DFT results

We ran r2SCAN on tetragonal intermetallic Ru2RhPt (P4mm) and found that its free-carrier plasma energy without interband screening is 8.25 eV, its minimum unscreened plasma energy over polarizations is 6.97 eV, its plasmonic figure of merit −ε′/ε″ at 633 nm is 0.87, its solar absorptivity of the opaque material is 19 %, its visible light transmittance of a 10 nm film is 9 % and its spectral width of the hyperbolic regime is 0.00 eV.